GGA-PBEsol predicts that cubic perovskite LaAlO3 (biaxially strained by +2% in the (001) plane) has an E_strained − E_unstrained of 10.12 meV per atom and an average of the two in-plane principal stresses (tension taken as positive) of 7.308 GPa.